Calculated properties

We ran PBEsol on tetragonal HfO₂ and found that its unit cell volume is 65.70 Å³ and its number of atoms in the cell is 6.

We ran PBEsol on tetragonal Na₂H₄BO₄Cl (space group P4/nmm, No. 129) and found that its unit cell volume is 249.2 Å³ and its number of formula units Z is 2.

We ran r²SCAN on monoclinic Be₂Sn₂As₃P (space group C2, No. 5) and found that its unit cell volume is 345.9 Å³, its number of formula units Z is 2 and its volume per atom is 21.62 Å³.

When rhombohedral Cr₄PuS₈ (space group R-3m, No. 166) is calculated with r²SCAN, the unit cell volume (hexagonal axes) is 776.5 Å³, the number of atoms in the cell is 39 and the volume per atom is 19.91 Å³.

We ran HSE06 on K6NaGeVO8 (space group P21) and found that its unit cell volume (34 atoms) is 644.0 Å³ and its volume per atom is 18.94 Å³.

We ran PBE on cubic SrCaHfTiO₆ (space group F-43m, No. 216) and found that its unit cell volume is 518.0 Å³ and its number of atoms in the cell is 40.

We ran PET-MAD-S 1.6+D3(BJ) (machine-learned potential) on rhombohedral GaAl₃P₃As (space group R3m, No. 160) and found that its unit cell volume (hexagonal axes) is 497.4 Å³ and its number of formula units Z is 3.

When monoclinic Ag₃IO₆ (space group C2/m, No. 12) is calculated with r²SCAN, the unit cell volume is 262.2 Å³ and the number of atoms in the cell is 20.

We ran SevenNet-l3i5 (machine-learned potential) on beta-V₂H (space group C2/m, No. 12) and found that its unit cell volume is 57.92 Å³ and its number of formula units Z is 2.

When AuCu3-type YSn₃ (space group Pm-3m, No. 221) is calculated with MACE-MPA-0 (machine-learned potential), the unit cell volume is 105.4 Å³ and the number of atoms in the cell is 4.

We ran LDA on monoclinic Hf₂Zr₂NbN₅ (space group Cm, No. 8) and found that its unit cell volume (20 atoms) is 223.7 Å³.

When monoclinic SrCrF₅ (space group C2/c, No. 15) is calculated with r2SCAN+U, the unit cell volume is 439.0 Å³, the number of formula units Z is 4 and the volume per atom is 15.68 Å³.

We ran r2SCAN+rVV10 on cubic Cs₂CaHgF₆ (space group Fm-3m, No. 225) and found that its unit cell volume (Z = 4) is 740.0 Å³.

When rhombohedral SrAl₂TiO₆ (space group R32, No. 155) is calculated with PBEsol, the unit cell volume (hexagonal axes) is 299.2 Å³ and the number of atoms in the cell is 30.

When monoclinic InGaPAs (space group Cm, No. 8) is calculated with r²SCAN, the unit cell volume is 386.8 Å³, the number of atoms in the cell is 16 and the volume per atom is 24.17 Å³.

When orthorhombic CrGe (space group Amm2, No. 38) is calculated with r²SCAN, the unit cell volume (Z = 6) is 194.4 Å³.